Computed values

| Compound | Symmetry | Method | Result |
|---|---|---|---|
| zinc blende ZnS | - | HSEsol | unit cell volume (8 atoms) 154.5 Å³ |
| GaS | R3̄m | PBE+D3(BJ) | volume of the conventional unit cell (hexagonal axes) 261.4 Å³; number of formula units Z 6; volume per atom 21.78 Å³ |
| Bi₃NiO₆ | P1 | r2SCAN+U+rVV10 | volume of the unit cell 885.6 Å³; number of atoms in the cell 60 |
| Cu2CdSiTe2S2 | C2 | HSE06 hybrid DFT | cell volume 376.5 Å³; number of atoms in the cell 16; volume per atom 23.53 Å³ |
| InGa4AlN6 | R3 | PET-OMat-S+D3(BJ) (machine-learned potential) | cell volume V (hexagonal axes) 429.8 Å³; number of atoms in the cell 36 |
| Ca₃Ge₃V₂O₁₂ | P1̄ | r2SCAN+U | unit cell volume (80 atoms) 939.2 Å³ |
| ScZr2N3 | Immm | PET-MAD-S 1.6 (machine-learned potential) | unit-cell volume (Z = 2) 142.1 Å³ |
| Sr3Cd2Zn4Ga6 | I4/mmm | r2SCAN meta-GGA | unit cell volume 636.6 Å³; number of formula units Z 2 |